Calculated properties

cubic AlFe2Mo (Fm-3m) was studied in EAM (force field), where its unit cell volume equals 218.6 Å³ and its number of formula units Z equals 4.